Calculated properties

GGA-PBE gives Cd2CuMn (P4/mmm) a unit cell volume (Z = 1) of 68.71 Å³.
PET-MAD-S 1.6 (machine-learned potential) predicts that AgCsH2I4 (I422) has a unit cell volume of 539.2 Å³ and a number of formula units Z of 2.
DFT-LDA gives AlCo2Nb (P4/mmm) a unit cell volume of 48.36 Å³, a number of formula units Z of 1 and a volume per atom of 12.09 Å³.
r²SCAN predicts that Hg3CdBeS5 (P1) has a unit cell volume of 230.4 Å³ and a number of formula units Z of 1.